First-principles data

| formula | symmetry | case | method | remark | result | observed |
|---|---|---|---|---|---|---|
| In4Hf3O12 | P1 | - | MACE-MPA-0 (machine-learned potential) | - | elastic Debye temperature θD 412.6 K | - |
| Mg2GeO4 | C2/m | - | DD-RSH-CAM with spin-orbit coupling | - | theoretical electronic band gap 6.6 eV | Mg2GeO4 (spinel, Fd-3m): optical gap = 5.1 eV (film, spectroscopic ellipsometry) |
| Th6Sb3AsP2 | C2/m | - | r2SCAN+rVV10 | - | electric field gradient Vzz at As 0.64 ×10²¹ V/m²; As quadrupolar asymmetry parameter ηQ 0.66; absolute value of the nuclear quadrupole coupling constant of arsenic 4.78 MHz; maximum arsenic nuclear quadrupole resonance (NQR) frequency 2.56 MHz; electric field gradient Vzz at P 0.16 ×10²¹ V/m²; P quadrupolar asymmetry parameter ηQ 0.27 | - |
| Y4PtS2 | Cmcm | - | DFT (r2SCAN) | - | atomic volume 24 A^3/atom | - |
| MnPd6As | P4/mmm | - | DFT (r2SCAN) | - | ε″ (interband, 0.5 eV) 57; ε″ (interband, 0.75 eV) 53; ε″ (interband, 1 eV) 54; ε″ (interband, 1.25 eV) 41; ε″ (interband, 1.5 eV) 32; ε″ (interband, 2 eV) 29 | - |
| LiNpVO6 | P-1 | - | DFT (r2SCAN) | - | absolute value of the spin moment μS at the Np site (SOC included) 0.74 Bohr magnetons; total spin moment (SOC included) 0.93 μB per formula unit | - |
| La8Au2In | C2/m | - | DFT (r2SCAN) | - | worst-axis ρ0λ 37.5 ×10⁻¹⁶ Ω m²; transport spin polarization 19 % | - |
| Ge6H14O5 | C2 | at 3 GPa | r2SCAN+D3(BJ) | doubtful | hole conductivity effective mass (directional harmonic mean) 1.594 m_e | - |
| NaMg2AlSe4 | I-42m | - | HSE12s | - | theoretical electronic band gap 3.6 eV | - |
| Si3Ge2Sn | I-4m2 | -3.6% uniaxial strain along [001] | PET-MAD-S 1.6 (machine-learned potential) | without LO-TO splitting | top zone-centre optical mode 465 cm^-1 | - |
| diarsenic trisulfide | Ia-3 | - | r2SCAN+rVV10 | - | formation energy per atom -0.1 eV per atom | As2S3 (orpiment, P21/c): formation enthalpy = -83 kJ/mol (single crystal, 298 K) |
| cubic PbTe(100) covered by bcc Mo(100) | - | - | r2SCAN+rVV10 | this method failed a lab check: work of separation | ideal work of separation 2.83 J m-2 | - |
| Mo6Ag | Fmmm | (010) face, 10.9 Å slab | AM05 | - | density of states N(E) averaged over approximately EF ± 0.2 eV 0.759 states/eV per atom | - |
| CuFeAlO4 | P21 | - | r2SCAN+U | - | atomic volume 10 A^3/atom | - |
| BiTiTeO6 | P-31c | - | DFT (r2SCAN) | - | minimum titanium–oxygen bond distance d_min 1.98 Å; minimum tellurium–oxygen bond distance d_min 2.02 Å; minimum bismuth–oxygen bond distance d_min 2.39 Å | - |
| niobium(II) sulfide | P-6m2 | - | PBEsol+DMFT | - | largest persistent d-electron local moment in the paramagnet 0.103 Bohr magnetons; largest instantaneous d-shell magnetic moment 1.719 Bohr magnetons; quasiparticle mass enhancement 1.121 | - |
| BiSbTe3 | Pmn21 | 2D sheet, 2-layer slab | r2SCAN+D3(BJ) | - | cleavage energy Ecl 0.4 J m-2 | - |
| Fr2NaCeI6 | Fm-3m | - | r2SCAN+U | - | magnetic moment 0.1 μB per atom | - |
| Ba3Ti2S7 | I4/mmm | under 2 GPa | HISS | - | atomic volume 23 A^3/atom | - |
| single-layer MoTe2/NiTe2 interface | - | - | r2SCAN+rVV10 | - | unrelaxed separation energy per unit area 0.306 J m-2; equilibrium interlayer distance deq 3.64 Å; WF of the contact 4.66 eV; vacuum level shift on adding the 2D layer -0.231 eV | - |
| LaPtCuGa2 | P4/nmm | - | DFT (r2SCAN) | - | average Bader volume of La 21.4 Å^3; average Bader volume of Pt 22.1 Å^3; average Bader volume of Cu 16.9 Å^3; average Bader volume of Ga 16.3 Å^3 | - |
| BaRhPuS3 | Cmcm | - | DFT (r2SCAN) | - | N(EF) including spin-orbit coupling 0.28 per eV per atom | - |
| CoNi3Ge4 | Pm | - | DFT (r2SCAN) | - | perceptual lightness L* 77; redness (a*) 0.00; CIE 1976 b* coordinate 5; C*ab 5 | - |
| K2In3GaI6 | C2/m | - | r2SCAN+rVV10 | - | absolute value of the nuclear quadrupole coupling constant of gallium 4.59 MHz; maximum gallium nuclear quadrupole resonance (NQR) frequency 2.32 MHz | - |
| Zn4PSeSCl | I-4 | - | hybrid DFT (HSE06) | - | theoretical electronic band gap 2.7 eV | - |
| CdFe2AsO4 | C2/c | - | r2SCAN+U | - | minimum iron–oxygen bond distance d_min 1.98 Å; minimum arsenic–oxygen bond distance d_min 2.15 Å; minimum cadmium–oxygen bond distance d_min 2.26 Å | - |
| AlLa2Y | I-4m2 | - | r2SCAN+SOC | - | formation energy per atom -0.2 eV per atom | - |
| WRh4Pt4 | I4/mmm | - | DFT (r2SCAN) | - | W 5d orbital occupancy per atom 4.7; occupied W 5d band centre relative to EF -3.93 eV; Rh 4d orbital occupancy per atom 8.2; occupied Rh 4d band centre relative to EF -2.85 eV; Pt 5d orbital occupancy per atom 8.8; occupied Pt 5d band centre relative to EF -4.12 eV | - |
| Sc2PdRh | P4/mmm | - | DFT (PBEsol) | - | direction-averaged ρλ 10.69 10⁻¹⁶ Ω m²; ρλ figure of merit for basal-plane transport 12.88 10⁻¹⁶ Ω m²; ρ × λ parallel to the c axis 7.976 10⁻¹⁶ Ω m²; Poisson's ratio (Voigt–Reuss–Hill average) 0.352; vL (polycrystal) 5.149 km/s; polycrystalline transverse sound velocity 2.463 km/s | - |
| Cs2LiCeCl6 | Fm-3m | - | r2SCAN+U | - | DOS-weighted average of E − E_VBM over occupied Cl 3p states -3.03 eV | - |
| Cu2NiAl3 | P4/mmm | - | optB88-vdW | - | lowest q = 0 optical phonon frequency ν_opt (minus sign if imaginary) 109.0 cm^-1 | - |
| Ti2AuGa3 | Imm2 | - | DFT (r2SCAN) | metallic, and in good metals electrons carry most of the heat | ratio of bulk to shear moduli (K/G) 2.04; speed of sound (longitudinal) 5.00 km/s; vt 2.72 km/s; average sound velocity 3.04 km/s; Debye temperature TD 360 K; minimal lattice thermal conductivity (k_min) 0.92 W/m·K | - |